Crystal; Space group; Method; Result
SrMgNBr; R-3m, no. 166; PET-MAD-S 1.6+D3(BJ) (machine-learned potential); "unit-cell volume (hexagonal axes) 462.2 Å³; number of atoms in the cell 24; volume per atom 19.26 Å³"
BeAu2SiSe4; I-42m; DFT (PBEsol); "unit cell volume (16 atoms) 347.9 Å³; volume per atom 21.75 Å³"
K2S; Pnma, no. 62; DFT (PBEsol); unit cell volume (12 atoms) 358.7 Å³
Li2Nb3O6; P-31m, no. 162; r2SCAN meta-GGA; "unit cell volume 233.9 Å³; number of atoms in the cell 22"